DFT (r2SCAN) predicts that RuRhPt2 [#99] has an unscreened Drude plasma energy of 6.97 eV, an unscreened plasma energy (minimum over polarisation directions) of 5.55 eV, a −Re(ε)/Im(ε) at a wavelength of 633 nm of 1.0, a percentage of solar radiation absorbed by an opaque slab of 18 %, a visible transmittance T_vis at a film thickness of 10 nm of 11 % and a hyperbolic spectral bandwidth Δ(ħω) of 0.00 eV.
DFT (r2SCAN) predicts that Y2Rh5P2 [#123] has an unscreened Drude plasma energy of 3.64 eV, an unscreened plasma energy (minimum over polarisation directions) of 3.52 eV, a lowest volume plasmon energy Ep of 15.22 eV, a −Re(ε)/Im(ε) at a wavelength of 633 nm of 0.04, a percentage of solar radiation absorbed by an opaque slab of 40 % and a visible transmittance T_vis at a film thickness of 10 nm of 21 %.
DFT (r2SCAN) gives ordered Ba0.2Sr0.8Mg [#123] an unscreened Drude plasma energy of 3.93 eV, an unscreened plasma energy (minimum over polarisation directions) of 3.52 eV, a lowest volume plasmon energy Ep of 8.02 eV, a −Re(ε)/Im(ε) at a wavelength of 633 nm of 0.30, a percentage of solar radiation absorbed by an opaque slab of 36 % and a visible transmittance T_vis at a film thickness of 10 nm of 37 %.
DFT (r2SCAN) predicts that YMgRhPd [#216] has an unscreened Drude plasma energy of 4.60 eV, a lowest volume plasmon energy Ep of 12.67 eV, a −Re(ε)/Im(ε) at a wavelength of 633 nm of 0.75, a percentage of solar radiation absorbed by an opaque slab of 35 %, a visible transmittance T_vis at a film thickness of 10 nm of 38 % and an absorptive part ε2 of the interband dielectric function averaged from 800 to 2500 nm of 32.
DFT (r2SCAN) predicts that W3B [#63] has an unscreened Drude plasma energy of 4.28 eV, an unscreened plasma energy (minimum over polarisation directions) of 3.81 eV, a percentage of solar radiation absorbed by an opaque slab of 40 %, a visible transmittance T_vis at a film thickness of 10 nm of 17 %, a hyperbolic spectral bandwidth Δ(ħω) of 0.00 eV and an absorptive part ε2 of the interband dielectric function averaged from 800 to 2500 nm of 47.
DFT (r2SCAN) gives La2ZrIrP2O2 [#115] an unscreened Drude plasma energy of 2.61 eV, an unscreened plasma energy (minimum over polarisation directions) of 0.37 eV, a lowest volume plasmon energy Ep of 1.45 eV, a spectral width of the transmission window above the plasmon of 0.00 eV, a percentage of solar radiation absorbed by an opaque slab of 67 % and a visible transmittance T_vis at a film thickness of 10 nm of 63 %.
DFT (r2SCAN) predicts that MgAu4Ga [#65] has an unscreened Drude plasma energy of 7.74 eV, an unscreened plasma energy (minimum over polarisation directions) of 7.19 eV, a −Re(ε)/Im(ε) at a wavelength of 633 nm of 1.1, a percentage of solar radiation absorbed by an opaque slab of 24 %, a visible transmittance T_vis at a film thickness of 10 nm of 29 % and a hyperbolic spectral bandwidth Δ(ħω) of 0.00 eV.
DFT (r2SCAN) gives orthorhombic CoSb2 an unscreened Drude plasma energy of 3.09 eV, an unscreened plasma energy (minimum over polarisation directions) of 2.08 eV, a lowest volume plasmon energy Ep of 17.75 eV, a percentage of solar radiation absorbed by an opaque slab of 49 %, a visible transmittance T_vis at a film thickness of 10 nm of 14 % and a hyperbolic spectral bandwidth Δ(ħω) of 0.32 eV.
DFT (r2SCAN) predicts that Hf2MoPt [#225] has an unscreened Drude plasma energy of 3.36 eV, a lowest volume plasmon energy Ep of 14.33 eV, a −Re(ε)/Im(ε) at a wavelength of 633 nm of 0.06, a percentage of solar radiation absorbed by an opaque slab of 41 %, a visible transmittance T_vis at a film thickness of 10 nm of 22 % and an absorptive part ε2 of the interband dielectric function averaged from 800 to 2500 nm of 46.
DFT (r2SCAN) predicts that Sr3Pt4Ge4 [Immm] has an unscreened Drude plasma energy of 3.82 eV, an unscreened plasma energy (minimum over polarisation directions) of 2.33 eV, a lowest volume plasmon energy Ep of 13.43 eV, a −Re(ε)/Im(ε) at a wavelength of 633 nm of 0.65 and a percentage of solar radiation absorbed by an opaque slab of 43 %.
DFT (r2SCAN) gives Sr2Ir2Zn3Ga [Cm] an unscreened Drude plasma energy of 3.70 eV, an unscreened plasma energy (minimum over polarisation directions) of 2.35 eV, a lowest volume plasmon energy Ep of 11.69 eV, a −Re(ε)/Im(ε) at a wavelength of 633 nm of 0.39, a percentage of solar radiation absorbed by an opaque slab of 41 % and a visible transmittance T_vis at a film thickness of 10 nm of 28 %.
DFT (r2SCAN) predicts that Hf4MnIr2 [#166] has an unscreened Drude plasma energy of 4.27 eV, an unscreened plasma energy (minimum over polarisation directions) of 4.07 eV, a lowest volume plasmon energy Ep of 13.55 eV, a percentage of solar radiation absorbed by an opaque slab of 50 %, a visible transmittance T_vis at a film thickness of 10 nm of 23 % and a hyperbolic spectral bandwidth Δ(ħω) of 0.00 eV.
DFT (r2SCAN) gives ScHf2Rh [#71] an unscreened Drude plasma energy of 4.21 eV, an unscreened plasma energy (minimum over polarisation directions) of 3.52 eV, a lowest volume plasmon energy Ep of 14.64 eV, a −Re(ε)/Im(ε) at a wavelength of 633 nm of 0.11, a percentage of solar radiation absorbed by an opaque slab of 41 % and a visible transmittance T_vis at a film thickness of 10 nm of 25 %.
DFT (r2SCAN) predicts that Ni8Si2B [C2/m] has an unscreened Drude plasma energy of 3.45 eV, an unscreened plasma energy (minimum over polarisation directions) of 2.78 eV, a lowest volume plasmon energy Ep of 18.56 eV, a −Re(ε)/Im(ε) at a wavelength of 633 nm of 0.20, a percentage of solar radiation absorbed by an opaque slab of 42 % and a visible transmittance T_vis at a film thickness of 10 nm of 28 %.
r2SCAN+rVV10 predicts that Zr2CBi2 [#166] has an unscreened Drude plasma energy of 5.39 eV, an unscreened plasma energy (minimum over polarisation directions) of 1.52 eV, a lowest volume plasmon energy Ep of 16.31 eV, a −Re(ε)/Im(ε) at a wavelength of 633 nm of 0.11, a percentage of solar radiation absorbed by an opaque slab of 42 % and a visible transmittance T_vis at a film thickness of 10 nm of 23 %.
DFT (r2SCAN) gives Rh2IrPt [#47] an unscreened Drude plasma energy of 7.96 eV, an unscreened plasma energy (minimum over polarisation directions) of 7.20 eV, a −Re(ε)/Im(ε) at a wavelength of 633 nm of 1.0, a percentage of solar radiation absorbed by an opaque slab of 17 %, a visible transmittance T_vis at a film thickness of 10 nm of 10 % and a hyperbolic spectral bandwidth Δ(ħω) of 0.00 eV.